Simulation summary

Task: estimate the perturbation theory (r²SCAN) result for KCuTe (P6$_{3}$/mmc).
Answer: AMSET input high-frequency relative permittivity 6.5

Q: What does perturbation theory (r²SCAN) give for MgIn2GeN4 (I-42m)?
A: The AMSET input high-frequency relative permittivity is 6.0.